Q: What does revTPSS give for SrGa2S4 [Fddd, No. 70]?
A: The ΔHf is -1.24 eV/atom.

Task: estimate the r2SCAN+rVV10 with dielectric-dependent hybrid r2SCAN band edges result for InGaSb2(112) [zincblende (110)]/cubic CdSe(110), fit 2 (remark: not checked against measurements).
Answer: valence band step from CdSe to InGaSb2 1.73 eV and conduction band step from CdSe to InGaSb2 0.03 eV

Task: estimate the HSE06 result for a disordered solid solution of Hf0.5Zr0.5S3 [P21/m, No. 11].
Answer: computed band-gap energy 1.96 eV

Task: estimate the r2SCAN+rVV10 result for RbAg2IrCl6 [R-3, No. 148].
Answer: closest Ir–Cl contact distance 2.35 Å, closest Ag–Cl contact distance 2.68 Å and closest Rb–Cl contact distance 3.26 Å

Task: estimate the r2SCAN+rVV10 with HSE06 band edges result for CaS(100)/MnO(100).
Answer: valence band step from MnO to CaS -0.336 eV and conduction band step from MnO to CaS 0.0502 eV

Task: estimate the HISS result for Rb2PdCuCl6 [Fm-3m, No. 225].
Answer: computed band-gap energy 0.00 eV

Q: What does PBEsol give for Pt7SbS8 [P1, No. 1] (middle one of the dopant pairs)?
A: The computed E_gap (HOMO-LUMO) is 0.000 eV.

Q: What does r2SCAN give for a neutral H interstitial in MgSc2InN [P4/mmm, No. 123] (30-site supercell)?
A: The DOS within ~0.4 eV of EF is 0.224 states/eV per atom.

Task: estimate the HSE06 result for In2GaP3 [I-4m2, No. 119].
Answer: computed band-gap energy 1.59 eV

Task: estimate the r2SCAN result for Mg2Ir5AlB2 [P4/mbm, No. 127].
Answer: mean Bader basin volume V_Bader of Mg 5.0 Å³, mean Bader basin volume V_Bader of Ir 20.3 Å³, mean Bader basin volume V_Bader of Al 4.4 Å³ and mean Bader basin volume V_Bader of B 6.3 Å³

Q: What does HSE06 give for inverse spinel MgFe2O4 [Imma, No. 74]?
A: The computed band-gap energy is 2.72 eV.

Q: What does r2SCAN+U give for Ca2CrF8 [P-1, No. 2]?
A: The 11 component of the elastic stiffness tensor in Voigt notation is 152 GPa, the 12 component of the elastic stiffness tensor in Voigt notation is 47.6 GPa, the 13 component of the elastic stiffness tensor in Voigt notation is 40.1 GPa, the 22 component of the elastic stiffness tensor in Voigt notation is 114 GPa, the 23 component of the elastic stiffness tensor in Voigt notation is 62.9 GPa and the 33 component of the elastic stiffness tensor in Voigt notation is 108 GPa.

Task: estimate the r2SCAN result for a zincblende ZnS(100) slab (top layer half a layer of Zn, then S).
Answer: surface energy γ 0.79 J/m²

Task: estimate the r2SCAN result for a Ba3Nd4O9(110) slab [Cc, No. 9].
Answer: surface energy γ 0.88 J/m²

Q: What does r2SCAN give for GdY3(PO4)4 [Cm, No. 8]?
A: The ΔE_hull is 1 meV/atom, the cohesive energy (E_coh) is 6.43 eV/atom and the volumetric mass density is 4.60 g/cm³.

Q: What does r2SCAN give for CsSn3As3 [Pnma, No. 62] (temperature: 300)?
A: The largest principal value of the r2SCAN BTE lattice thermal conductivity tensor at 300 K is 3.26 W/m·K, the isotopically pure average lattice thermal conductivity at 300 K (r2SCAN, BTE) is 1.39 W/m·K, the relative weight of four-phonon processes in the scattering of heat-conducting phonons at 300 K (r2SCAN Boltzmann transport) is 12.9 %, the cutoff MFP giving half of the total lattice thermal conductivity at 300 K by the BTE with the r2SCAN meta-GGA is 14.3 nm, the lattice thermal conductivity along the a axis at 300 K from the Boltzmann transport equation with r2SCAN is 0.60 W/m·K and the κL along b at 300 K (r2SCAN, phonon BTE) is 3.26 W/m·K.

Task: estimate the r2SCAN+rVV10 result for C4H6CoN14 [P-1, No. 2].
Answer: cobalt 3d occupation number per atom 7.3, occupied Co 3d band center relative to the valence band maximum -1.95 eV, carbon 2p occupation number per atom 2.5, occupied C 2p band center relative to the valence band maximum -6.85 eV, nitrogen 2p occupation number per atom 3.0 and occupied N 2p band center relative to the valence band maximum -5.35 eV

Task: estimate the Boltzmann equation in r2SCAN result for Tb4Ga2O9 [P21/c, No. 14].
Answer: wave-like tunneling fraction of the lattice thermal conductivity at 300 K calculated with r2SCAN 20 %, highest-to-lowest directional ratio of lattice thermal conductivity κl at 300 K obtained by solving the BTE with r2SCAN force constants 1.25, r2SCAN BTE phonon thermal conductivity κph in the direction of poorest heat conduction at 300 K 2.31 W/m·K, mean relative phonon linewidth at 300 K (r2SCAN) 3.3 % and lattice thermal conductivity (κxx + κyy + κzz)/3 at 300 K (r2SCAN, BTE) 2.58 W/m·K

Q: What does r2SCAN give for Ca2SnO2S2 [C2/m, No. 12]?
A: The principal EFG component Vzz at the Ca site is 3.33 ×10²¹ V/m², the (Vxx − Vyy)/Vzz at the Ca site is 0.43, the absolute value of eQV_zz/h at the calcium nucleus is 3.28 MHz, the highest-frequency Ca NQR line is 0.690 MHz, the principal EFG component Vzz at the Sn site is -20.7 ×10²¹ V/m² and the (Vxx − Vyy)/Vzz at the Sn site is 0.04.

Task: estimate the r2SCAN+U+rVV10 result for CuGa2(SeO3)4 [P21/c, No. 14].
Answer: sliding energy barrier 6.90 meV/Å^2 and sliding energy barrier (higher value if there are two interlayer gaps) 6.90 meV/Å^2

Q: What does HSE06 give for an Y6CrGe2S14(010) slab [P1, No. 1] (top layer S, then S and Y, from the bulk band edges)?
A: The surface ionization potential is 5.17 eV.

Task: estimate the r2SCAN+rVV10 result for CsDySnI6 [P312, No. 149].
Answer: hole eff. mass (ab plane) 3.2 m_0 and mh* along c 5.2 m_0

Task: estimate the r2SCAN result for MnRu3 [Pmmn, No. 59].
Answer: atomic volume 13.4 Å³ per atom

Task: estimate the r2SCAN+rVV10 result for LaCN2I [P21/m, No. 11].
Answer: conduction-band effective mass 1.47 m_0